Simulation summary

1. LaAs [Pm-3m]: hybrid DFT (HSE06) calculated band gap E_g 0.00 eV
2. β-GeSe2 [P21/c]: r2SCAN+rVV10 shear modulus 9.7 GPa, Young modulus 23.7 GPa, Poisson coefficient 0.22, density 4.34 g/cm^3, inverse volume compressibility 12.6 GPa, elastic anisotropy index Aᵁ 2.3 [experiment: density = 4.39 g/cm³ (layered, α-GeS2 type); GeSe2 (amorphous): shear modulus = 11 GPa, Young's modulus = 27.5 GPa]
3. BSeF [R3m]: r2SCAN and r2SCAN+rVV10 (remark: signs depend on the cell's orientation) ionic contribution to the electro-optic coefficient r51 0.85 pm/V, ionic contribution to the electro-optic coefficient r33 -0.59 pm/V, ionic contribution to the electro-optic coefficient r22 0.71 pm/V, ionic contribution to the electro-optic coefficient r13 0.10 pm/V
4. manganese uranium nitride (MnU₂N₃) [Immm], (0 0 1) face, N termination above U: DFT (r2SCAN) work function φ 2.54 eV